DFT results

compound, space group, theory, result
Ti2CrIr2NiGa2, P-4m2, DFT-LDA, cell volume V 104.6 Å³; number of formula units Z 1; volume per atom 13.07 Å³
Zr6RhSn, Pm-3, DFT (PBEsol), cell volume V 162.4 Å³; number of formula units Z 1
Hf3Zr2N5, R-3m, SevenNet-0 (machine-learned potential), cell volume V (hexagonal axes) 358.0 Å³; number of formula units Z 3; volume per atom 11.93 Å³
NaRb2TlCl6, R-3, HISS, "cell volume V (hexagonal axes, Z = 3) 878.6 Å³; volume per atom 29.29 Å³"